First-principles data

r²SCAN run on BiRu2O6 (P-31m) finished: band gap pressure coefficient = -3.4 meV/GPa, calculated slope of E_g versus the natural logarithm of volume = 0.48 eV, calculated direct-gap volume deformation potential a_V = 1.35 eV, fractional change in magnetic moment per fractional change in volume = 0.33, bulk modulus = 140 GPa
r2SCAN+rVV10 run on Pb3Bi2Se6 (R-3m) finished: Se 4p orbital occupancy per atom = 4.6, occupied Se 4p band centre relative to the VBM = -2.41 eV
LC-ωPBE run on NaCrS2 (P-3m1) finished: calculated band-gap energy = 7.02 eV
OFR2 run on VWRuC (P-6m2) finished: mean atomic volume = 12.0 Å3/atom
r²SCAN run on NaH2F3 (Pnma) finished: conduction-band effective mass = 0.62 m0
r2SCAN+rVV10 run on NpCl6 (R-3) finished: energy above the convex hull = 0.0 meV/atom, E_coh = 3.46 eV per atom, theoretical density = 3.77 g/cm^3, spin-orbit-corrected formation energy per atom = -1.667 eV per atom
AM05 run on Cs2MoI3Br3 (P3m1), 1 + 1 superlattice finished: net spin moment = 0.22 μ_B/atom
r2SCAN+rVV10 run on Cmc21 Cs2Se3(010) on P4mm BaTiO3(100) finished: work of separation = 0.69 J m⁻², d_min (film–substrate) = 2.78 Å, interfacial dipole shift = -2.09 eV
r2SCAN with HSE06 band edges run on MgSO4 (Cmcm), Sc_Mg finished: FWHM at 300 K of the luminescence from hole capture by a centre of charge -1 = 1.01 eV
r2SCAN+rVV10 with HSE06 band edges run on bilayer with cadmium bromide on top of MoxW1−xS2 (x = 0.5) finished: CBO (CdBr2 relative to Mo0.5W0.5S2) = 0.487 eV
GGA-PBEsol run on Sr2PtCoSi2 (P-4m2), +0.8% biaxial strain in the (001) plane finished: calculated band-gap energy = 0.00 eV
r2SCAN+rVV10 run on hexagonal ruthenium(0001) on a titanium disilicide (111) [Fddd] substrate finished: work of separation = 4.23 J m⁻², d_min (film–substrate) = 2.24 Å, contact potential difference Φ(Ru) − Φ(TiSi2) = 0.532 eV
r2SCAN+rVV10 run on C14H8Fe2N2O8Se2 (P21) finished: ⟨q_Bader⟩(N) = -0.49 e, ⟨q_Bader⟩(H) = 0.10 e, ⟨q_Bader⟩(Fe) = 0.73 e, ⟨q_Bader⟩(C) = 0.51 e, ⟨q_Bader⟩(O) = -1.03 e, ⟨q_Bader⟩(Se) = -0.11 e
HSE06 run on RbNa2NiO2(1 0 0) surface (I4/mmm), terminated by RbNa2NiO2 over RbNa2NiO2, from the bulk band edges finished: surface IP = 3.42 eV
evGW0@r2SCAN run on Hf3ZrS5Se3 (P3m1) finished: calculated band-gap energy = 0.94 eV
TM run on Ti2ZnGa (P4/mmm), +2.4% biaxial strain in the (001) plane finished: density of electronic states g(E) within roughly 0.2 eV on either side of the Fermi level = 0.852 states/eV per atom, mean Fermi speed = 2.506 10⁵ m/s, E_strain = 4.238 meV/atom, average in-plane stress (σ_xx + σ_yy)/2 (tensile > 0) = 2.309 GPa